Computed values

Calculations on Pd$_{12}$CuAu$_{6}$ (R$\bar{3}$) with r2SCAN meta-GGA yield an energy above hull of 15 meV/atom, a cohesive energy of 3.94 eV/atom, a states at Fermi level of 0.79 per eV per atom, an unenhanced Sommerfeld coefficient of 35.1 mJ/(mol K²), a density of 14.15 g/cm³ and a formation energy with spin-orbit coupling of -0.076 eV/atom.
Calculations on CuIn$_{3}$ (P2$_{1}$/m) with r2SCAN meta-GGA yield an energy above hull of 75 meV/atom, a cohesive energy of 2.76 eV/atom, a states at Fermi level of 0.39 per eV per atom, an unenhanced Sommerfeld coefficient of 3.64 mJ/(mol K²) and a density of 7.86 g/cm³.